When SnCu<sub>2</sub> (I4/mmm) is calculated with r²SCAN, the formation energy from the elements is 0.13 eV per atom. When AgIn<sub>3</sub> (P-3m1) is calculated with GGA-PBEsol, the formation energy from the elements is 0.04 eV per atom. When SrZnSb<sub>2</sub> (Pnma) is calculated with GGA-PBE, the formation energy from the elements is -0.57 eV per atom. We ran PW91 on BaCu2O2 (I4/mmm) and found that its formation energy from the elements is -1.10 eV per atom. When LiMo2B6 (P6/mmm) is calculated with r²SCAN, the formation energy from the elements is -0.38 eV per atom. We ran r²SCAN on Rb2ThBr6 (I4/m) and found that its formation energy from the elements is -2.04 eV per atom. When VBrOF<sub>6</sub> (P-1) is calculated with r2SCAN+D4, the formation energy from the elements is -2.02 eV per atom. We ran GGA-PBEsol on LaSnPb<sub>2</sub> (P4/mmm) and found that its formation energy from the elements is -0.54 eV per atom. We ran r²SCAN on La<sub>3</sub>Au<sub>4</sub> (R-3) and found that its formation energy from the elements is -0.90 eV per atom. We ran r2SCAN+U on Cs<sub>2</sub>CrTiCl<sub>6</sub> (C2/m) and found that its formation energy from the elements is -1.95 eV per atom. When Ta<sub>5</sub>Al<sub>3</sub>C (P6<sub>3</sub>/mcm) is calculated with r²SCAN, the formation energy from the elements is -0.41 eV per atom. When Li4PbO4 (Cmcm) is calculated with r²SCAN, the formation energy from the elements is -1.74 eV per atom.